Calculations on TlPS₂Se₂ (space group C2) with r2SCAN meta-GGA yield a ⟨d⟩ from the Tl site to its 4 NNs of 2.654 Å.